We ran hybrid DFT (HSE06) on Os on Si's site in amorphous SiO2 (remark: this method missed its lab check; a learned potential made the glass; HSE06 spreads holes too much in silica) and found that its standard deviation of the vertical +2 → +1 trap level above the valence band edge, taken over sites is 0.38 eV, its standard deviation of the vertical +1 → 0 trap level above the valence band edge, taken over sites is 0.21 eV, its standard deviation of the vertical 0 → +1 trap level above the valence band edge, taken over sites is 0.33 eV, its standard deviation of the vertical 0 → -1 trap level above the valence band edge, taken over sites is 0.31 eV, its standard deviation of the vertical -1 → 0 trap level above the valence band edge, taken over sites is 0.09 eV and its standard deviation of the vertical -2 → -1 trap level above the valence band edge, taken over sites is 0.75 eV.

We ran hybrid DFT (HSE06) on an aluminum-for-indium substitution (AlIn) in a-In–Ga–Zn–O (14.3 at.% In, 14.3 at.% Ga, 14.3 at.% Zn and 57.1 at.% O) (remark: this method missed its lab check; a learned potential made the glass; only 2 of 6 sites gave a value) and found that its standard deviation of the vertical +1 → 0 trap level above the valence band edge, taken over sites is 0.37 eV.